Calculated properties

Formula; Space group; System; Method; Remark; Result
Rb2GaNpCl6; P-1, #2; -; r2SCAN+rVV10; -; net magnetic moment μ 0.4 μB/atom
t-tellurium; -; hole carriers; r2SCAN with spin–orbit coupling; The undoped crystal's own electrons and holes change the coefficient by 10 μV/K or more up to 10¹⁸ per cm³ at 300 K, up to 10¹⁹ at 600 K and up to 10²⁰ at 900 K, and the second set's often at heavier doping and lower temperature too. Those values hang on the gap, and on giving electrons and holes the same relaxation time. r2SCAN usually makes a gap too narrow. HSE06 gives these bands a gap of 0.37 eV; "peak τ-scaled power factor σS²/τ at room temperature 37 ×10¹⁰ W/(m K² s); peak τ-scaled power factor σS²/τ at 600 K 95 ×10¹⁰ W/(m K² s); peak τ-scaled power factor σS²/τ at 900 K 150 ×10¹⁰ W/(m K² s)"
Ba4TiIrO8; Cmmm; -; r2SCAN; -; "electron occupation of the 2p subshell per oxygen atom 5.1; occupied O 2p band centre relative to the VBM -3.25 eV"
SrPtZnAl2; I4mm, #107; -; RPA@r2SCAN; -; E_f -0.6 eV per atom
Be2AlSbTe2; Cc, #9; -; r2SCAN+rVV10; -; bulk modulus 57 GPa
BaSr2Ga2Si2; Immm, #71; -; r2SCAN; -; N(EF) 0.27 per eV per atom
Ta2Fe3Co; P63/mmc, #194; -; r2SCAN, for the best-conducting or the mean polarisation; above a zero of ε1 at 0.99 eV that is too damped to count; lowest plasmon resonance energy (max-conductivity or avg. polarization) 8.75 eV
In2TiF6(010) surface; C2/m, #12; film thickness 3.8 Å; PBEsol; -; "average nearest-neighbor distance ⟨dNN⟩ 2.030 Å; film thickness (nucleus to nucleus) 2.540 Å; minimum atomic pair distance r_min 1.865 Å"
a-In2O3-GeO2-SnO2 (44.1 mol% GeO2 and 8.8 mol% SnO2, balance In2O3); -; -; r2SCAN+rVV10; a learned potential made the glass; mass density 6.16 g/cc
Fe5Ir3; Cmmm, #65; -; r2SCAN; -; "C11 350 GPa; C12 185 GPa; C13 180 GPa; C22 413 GPa; C23 116 GPa; C33 405 GPa"
BiSnSbO6; P312; Sb vacancy; HSE06; further charges may be stable; "(3-/5-) CTL above the VBM 1.43 eV; (3-/5-) CTL below the CBM 2.01 eV"
KAlAs2O7; P-1; at 600 K; r2SCAN; -; "50% quantile of the κL-weighted phonon frequency distribution 105 cm^-1; 90% quantile of the κL-weighted phonon frequency distribution 438 cm^-1"
ZrTaC; P3m1, #156; -; r2SCAN; -; N(EF) 0.55 per eV per atom
Na2Li2SrBi2; R-3m, #166; -; r2SCAN+rVV10 shifted to the HSE06 gap; -; "calculated onset energy in excess of the band gap Eg 0.21 eV; direct absorption onset at α = 10 μm⁻¹ 2.12 eV; absorption coefficient at 589 nm from direct transitions 9.4 per μm; photovoltaic efficiency limit of a 0.5 μm film from direct optical transitions 24.6 %"
NbVInC; P63mc, #186; wavelength: 633, thickness: 10; PBEsol, from the optical spectrum; -; plasma frequency ωp of the free electrons 3.75 eV
MgPd5Ag4; P4/mmm, #123; -; r2SCAN; -; "absorptive part of the interband relative permittivity at 3 eV 8.9; absorptive part of the interband relative permittivity at 5 eV 4.4"
strontium digallide (SrGa2); P6/mmm, #191; -; PBEsol; -; cell volume per atom 25 A^3/atom
CaScO(AsO4); C2/c, #15; -; r2SCAN shifted to the HSE06 gap; -; "long-wavelength refractive index 1.81; electronic part of the relative permittivity (εel) 3.28; refractive index at a wavelength of 589 nm 1.84; optical birefringence (λ → ∞) 0.122; birefringence Δn at 589 nm 0.132; Abbe value 44"
Zr2Ga3; Fdd2, #43; -; r2SCAN; -; "vibrational free energy at 50 K 30 meV/atom; vibrational free energy at 100 K 26 meV/atom; vibrational free energy at 200 K 8 meV/atom; vibrational free energy at 298 K -21 meV/atom; vibrational free energy at 600 K -154 meV/atom; vibrational free energy at 1000 K -390 meV/atom"
La3TaO7; Cmmm, #65; -; r2SCAN; -; "energy above the ground-state hull 25 meV/atom; E_coh per atom 7.23 eV per atom; ρ 6.97 g/cc; formation energy E_f calculated with spin–orbit coupling (SOC) -3.621 eV per atom"
Cr2IrAu5; I4/mmm, #139; -; OFR2; -; net magnetic moment μ 1.0 μB/atom
Cs2ReI4Cl2; C2/m; -; HSE06; -; calculated min. direct gap 2.36 eV
a-Se67Si33; -; -; r2SCAN+rVV10; "a learned potential made the glass; its conductivities tend to be high"; "Cahill–Pohl κ_min at room temperature 0.25 W/(m K); high-temperature limit of the Cahill-Pohl minimum thermal conductivity 0.26 W/(m K); vL 2.24 km s⁻¹; transverse sound velocity vt 1.19 km s⁻¹"
In0.9375Al0.0625P/In0.75Al0.25As0.75P0.25 on GaAs0.4375Sb0.5625(110); -; -; HSE06 with spin–orbit coupling; -; "conduction band lineup (In0.75Al0.25As0.75P0.25 measured from In0.9375Al0.0625P) -0.036 eV; valence band lineup (In0.9375Al0.0625P measured from In0.75Al0.25As0.75P0.25) -0.259 eV; calculated bandgap of In0.9375Al0.0625P 1.407 eV; calculated bandgap of In0.75Al0.25As0.75P0.25 1.112 eV"